Calculated properties

According to r2SCAN+rVV10, NpRb₂Br₄F₂ in C2/m has a convex hull distance ΔE_hull of 35 meV/atom, a cohesive energy per atom of 4.05 eV/atom, a calculated density of 4.76 g/cm³ and a SOC-corrected formation energy of -2.457 eV/atom.

At the r2SCAN+U level, the sodium chromium uranium oxide NaCrU₂O₈ in Cmmm shows a convex hull distance ΔE_hull of 71 meV/atom and a calculated density of 7.32 g/cm³.

According to DFT (r2SCAN), CsPuS₂O₈ in P1̄ has a convex hull distance ΔE_hull of 0.0 meV/atom, a cohesive energy per atom of 4.87 eV/atom, a calculated density of 4.55 g/cm³ and a SOC-corrected formation energy of -2.146 eV/atom.

At the r2SCAN+U level, UOCl2 in Pbam shows a convex hull distance ΔE_hull of 0.0 meV/atom and a calculated density of 5.85 g/cm³.

At the r2SCAN+rVV10 level, the thallium promethium bismuth sulfide Tl₄Pm₃BiS₈ in R3̄m (remark: 4f levels left out) shows a convex hull distance ΔE_hull of 0.0 meV/atom, a calculated density of 6.57 g/cm³ and a SOC-corrected formation energy of -1.345 eV/atom.

At the r2SCAN+U+rVV10 level, the thallium molybdenum bromide Tl₂MoBr₆ in I4/m shows a convex hull distance ΔE_hull of 19 meV/atom, a calculated density of 6.00 g/cm³ and a SOC-corrected formation energy of -0.796 eV/atom.

According to r2SCAN+U, Cs4Ni3F10 in Cmce has a convex hull distance ΔE_hull of 0.0 meV/atom and a calculated density of 4.89 g/cm³.

At the r2SCAN+rVV10 level, C₁₁H₁₄N₂O₂ in C2/c shows a convex hull distance ΔE_hull of 208 meV/atom, a cohesive energy per atom of 4.74 eV/atom and a calculated density of 1.39 g/cm³.

At the DFT (r2SCAN) level, the calcium zinc titanium oxide CaZnTi₂O₆ in C2/c shows a convex hull distance ΔE_hull of 58 meV/atom, a cohesive energy per atom of 5.99 eV/atom and a calculated density of 3.61 g/cm³.

According to DFT (r2SCAN), the magnesium scandium niobium nitride Mg₂ScNbN₄ in P2/m has a convex hull distance ΔE_hull of 33 meV/atom, a cohesive energy per atom of 5.57 eV/atom and a calculated density of 4.71 g/cm³.

At the r2SCAN+rVV10 level, BaCeAgTe2Se in Cmcm shows a convex hull distance ΔE_hull of 0.0 meV/atom, a cohesive energy per atom of 4.53 eV/atom, a calculated density of 6.33 g/cm³ and a SOC-corrected formation energy of -1.617 eV/atom.

According to DFT (r2SCAN), the rubidium palladium oxide RbPd₂O₃ in R3̄m has a convex hull distance ΔE_hull of 0.0 meV/atom, a cohesive energy per atom of 3.82 eV/atom and a calculated density of 5.46 g/cm³.

At the r2SCAN+U level, the sodium plutonium tin chloride NaPuSn₂Cl₈ in P1̄ shows a convex hull distance ΔE_hull of 41 meV/atom and a calculated density of 3.63 g/cm³.

At the DFT (r2SCAN) level, Ca₂SiS₈O₂₈ in P2₁/c shows a convex hull distance ΔE_hull of 0.0 meV/atom, a cohesive energy per atom of 4.58 eV/atom and a calculated density of 2.60 g/cm³.

According to DFT (r2SCAN), ordered Mg₀.₂₅Zn₀.₇₅O in Cm has a convex hull distance ΔE_hull of 25 meV/atom, a cohesive energy per atom of 4.13 eV/atom and a calculated density of 5.00 g/cm³.

According to DFT (r2SCAN), PdRb₂Te₃O₁₂ in R3̄m has a convex hull distance ΔE_hull of 0.0 meV/atom, a cohesive energy per atom of 3.78 eV/atom, a calculated density of 5.48 g/cm³ and a SOC-corrected formation energy of -1.184 eV/atom.

At the r2SCAN+rVV10 level, ZnTbCsTeSe₂ in Cmcm (remark: 4f levels left out) shows a convex hull distance ΔE_hull of 20 meV/atom, a calculated density of 5.40 g/cm³ and a SOC-corrected formation energy of -1.521 eV/atom.

In the lab, Cu2HgSiSe4 (wurtz-stannite, Pmn21) shows a density of 6.248 g/cm³ (300 K, X-ray). According to DFT (r2SCAN), Cu2HgSiSe4 in I-42m has a convex hull distance ΔE_hull of 0.0 meV/atom, a cohesive energy per atom of 3.23 eV/atom, a calculated density of 6.19 g/cm³ and a SOC-corrected formation energy of -0.356 eV/atom.

According to DFT (r2SCAN), Ag₃B₅O₉ in P2₁2₁2₁ has a convex hull distance ΔE_hull of 0.0 meV/atom, a cohesive energy per atom of 5.79 eV/atom and a calculated density of 4.96 g/cm³.

At the r2SCAN+rVV10 level, zirconium triselenide in P2₁/m shows a convex hull distance ΔE_hull of 0.0 meV/atom, a cohesive energy per atom of 4.76 eV/atom and a calculated density of 5.66 g/cm³.

Measurements on SrSnO3 (perovskite, Pnma) find a density of 6.434 g/cm³ (from unit-cell volume). According to DFT (r2SCAN), strontium stannate in R3̄ has a convex hull distance ΔE_hull of 64 meV/atom, a cohesive energy per atom of 5.13 eV/atom, a calculated density of 5.74 g/cm³ and a SOC-corrected formation energy of -2.414 eV/atom.

According to r2SCAN+U, the rubidium lead nickel fluoride Rb₃PbNi₂F₉ in P3̄m1 has a convex hull distance ΔE_hull of 24 meV/atom, a calculated density of 5.24 g/cm³ and a SOC-corrected formation energy of -2.628 eV/atom.

At the r2SCAN+rVV10 level, the barium samarium silver sulfide BaSmAgS₃ in Cmcm (remark: 4f levels left out) shows a convex hull distance ΔE_hull of 0.0 meV/atom and a calculated density of 5.52 g/cm³.

At the r2SCAN+rVV10 level, the tin iridium selenide SnIr₂Se₅ in P2/m shows a convex hull distance ΔE_hull of 0.0 meV/atom, a cohesive energy per atom of 4.48 eV/atom, a calculated density of 8.36 g/cm³ and a SOC-corrected formation energy of -0.454 eV/atom.

As measured, BaGa2SnSe6 (trigonal, R3) has a density of 5.253 g/cm³ (153 K, calculated from X-ray cell). According to r2SCAN+rVV10, BaGa2SnSe6 in C2/c has a convex hull distance ΔE_hull of 91 meV/atom, a cohesive energy per atom of 3.73 eV/atom, a calculated density of 5.04 g/cm³ and a SOC-corrected formation energy of -0.932 eV/atom.

At the r2SCAN+rVV10 level, the hafnium tin sulfide HfSnS₄ in P2/m shows a convex hull distance ΔE_hull of 60 meV/atom, a cohesive energy per atom of 4.85 eV/atom, a calculated density of 5.14 g/cm³ and a SOC-corrected formation energy of -1.100 eV/atom.

At the r2SCAN+U level, the thallium copper chromium fluoride Tl₂Cu₃CrF₁₂ in C2/m shows a convex hull distance ΔE_hull of 47 meV/atom, a calculated density of 5.35 g/cm³ and a SOC-corrected formation energy of -2.121 eV/atom.

At the r2SCAN+U level, CuSnP₂O₈ in P2₁/m shows a convex hull distance ΔE_hull of 28 meV/atom, a calculated density of 4.31 g/cm³ and a SOC-corrected formation energy of -2.074 eV/atom.

According to r2SCAN+rVV10, SrHPO₃·H₂O in P2₁/c has a convex hull distance ΔE_hull of 28 meV/atom, a cohesive energy per atom of 4.69 eV/atom and a calculated density of 3.05 g/cm³.

According to r2SCAN+rVV10, C₇H₅F₂NO in P2₁/c has a convex hull distance ΔE_hull of 283 meV/atom, a cohesive energy per atom of 5.13 eV/atom and a calculated density of 1.67 g/cm³.

According to r2SCAN+U+rVV10, KCo2PdBr8 in P-1 has a convex hull distance ΔE_hull of 99 meV/atom and a calculated density of 4.41 g/cm³.

According to DFT (r2SCAN), Sc₂Ce₂Si₂O in I4/mmm has a convex hull distance ΔE_hull of 0.0 meV/atom, a cohesive energy per atom of 5.55 eV/atom and a calculated density of 5.01 g/cm³.